Rb2ZnSnBr6 in R-3
functional: r²SCAN+rVV10
quadrupole coupling size (Zn): 0.617 MHz
highest NQR line (Zn): 0.185 MHz
field gradient Vzz (Sn): 1.05 ×10²¹ V/m²
field gradient's asymmetry (Sn): 0.00
field gradient Vzz (Br): 25.3 ×10²¹ V/m²
field gradient's asymmetry (Br): 0.01

tetragonal La<sub>2</sub>Ag<sub>2</sub>O<sub>2</sub>SeS in P4mm, conduction-band electrons
functional: r²SCAN with spin–orbit coupling
highest power factor over relaxation time (300 K): 2.3 ×10¹⁰ W/(m K² s)
highest power factor over relaxation time (600 K): 5.8 ×10¹⁰ W/(m K² s)
highest power factor over relaxation time (900 K): 9.3 ×10¹⁰ W/(m K² s)

monoclinic HgFe<sub>2</sub>Cl<sub>6</sub> in P2<sub>1</sub>/c
functional: r²SCAN+U+rVV10
electrons per atom (filled shells, Hg 5d): 9.9
band centre from the valence band top (filled shells, Hg 5d): -5.83 eV
electrons per atom (filled shells, Fe 3d): 6.0
band centre from the valence band top (filled shells, Fe 3d): -4.85 eV
electrons per atom (filled shells, Cl 3p): 5.6
band centre from the valence band top (filled shells, Cl 3p): -2.53 eV

AgCu₄Ho in F4̄3m, #216, (100) surface plane, terminated by 2 Cu, with Ho beneath and, on the other side, Ag-terminated, with 2 Cu beneath
functional: r2SCAN
mean surface energy: 1.54 J/m²
mean tensile surface stress averaged over directions: 0.9 N/m

C-N-Si glass (28 at.% N and 23 at.% Si, balance C, ρ = 2.348 g/cm³)
functional: r²SCAN+rVV10
remark: a learned potential made the glass
Young's modulus: 188.864 GPa
mean coordination: 3.140
mean bond length: 1.634 Å
formation energy: -0.053 eV/atom
pressure: -4.439 GPa

trigonal FeIrBr<sub>6</sub> in P-31c, absolute temperature 600 K
functional: r²SCAN+U+rVV10
median speed (heat carriers along the best direction): 1.3 km/s
median lifetime (heat carriers along the best direction): 6.4 ps

monoclinic neodymium sulfate hydroxide in P2<sub>1</sub>/c
functional: r2SCAN
bulk modulus: 89 GPa

GaAlN2 in P3m1, electrons
functional: HSE06 with spin–orbit coupling
Seebeck coefficient at 300 K (doping 1e+18 per cm³): -318 μV/K
Seebeck coefficient at 300 K (doping 1e+19 per cm³): -139 μV/K
Seebeck coefficient at 300 K (doping 1e+20 per cm³): -37 μV/K